Calculated properties

| crystal | symmetry | method | result |
|---|---|---|---|
| tetragonal rutile vanadium dioxide | - | r²SCAN | unit cell volume (6 atoms) 58.32 Å³ |
| W3Ru | Pm-3m | r²SCAN | volume of the conventional unit cell (4 atoms) 61.75 Å³; volume per atom 15.44 Å³ |